DFT results

1. CaSbS₂F (space group Pca2₁): at 0 K, r²SCAN+rVV10 largest clamped Pockels coefficient r 40.02 pm/V, largest clamped n³r 1493.3 pm/V, clamped n³r over the permittivity along the field in the best direction 59.42 pm/V